Calculated properties

We ran PBEsol on Cd2Mg6S5Se3 [P3m1] and found that its unit cell volume is 389.8 Å³ and its number of atoms in the cell is 16. We ran r2SCAN on B4ReRu [No. 187] and found that its unit cell volume is 53.70 Å³, its number of atoms in the cell is 6 and its volume per atom is 8.950 Å³. When Cl3Sn [No. 162] is calculated with vdW-DF-C09, the unit cell volume is 213.1 Å³ and the number of formula units Z is 2. When ClH2O2Tb [No. 11] is calculated with r2SCAN+rVV10, the unit cell volume (Z = 2) is 138.5 Å³.